Computed values

- PtOs2Ta2Sc2 [No. 139]: r2SCAN meta-GGA net moment 0.00 μB/formula unit
- OsScYO6 [No. 163]: r2SCAN meta-GGA net moment 2.00 μB/formula unit
- UPd2Sn2 [I4/mmm]: PBEsol+SOC net moment 0.00 μB/formula unit
- ScSmGe [No. 139]: r2SCAN meta-GGA net moment 6.05 μB/formula unit
- NiAs-type PtSb: DFT (PBEsol) net moment 0.00 μB/formula unit
- W2Cr2Sr4O11 [No. 139]: r2SCAN meta-GGA net moment 0.00 μB/formula unit
- trirutile Ta2CoO6: PBE+U (remark: other calculations of this phase find no net moment) net moment 3.00 μB/formula unit
- Sn12Al11Ba4 [No. 217]: r²SCAN+rVV10 net moment 0.00 μB/formula unit
- In3NpF7 [Cm]: r2SCAN meta-GGA net moment 3.00 μB/formula unit
- U2La2Se9 [No. 51]: r²SCAN+rVV10 net moment 4.17 μB/formula unit
- Sr2CoO2Cl2 [I4/mmm]: r²SCAN+U net moment 0.00 μB/formula unit
- Al2MgON2HF [No. 164]: r²SCAN+rVV10 net moment 0.00 μB/formula unit